Computed values

1. MgAg2Sn (space group Pmma): GGA-PBE cell volume 321.0 Å³, number of atoms in the cell 16, volume per atom 20.06 Å³
2. Ti12FeCo3 (space group C2/m): EAM (force field) cell volume 512.0 Å³, number of formula units Z 2, volume per atom 16.00 Å³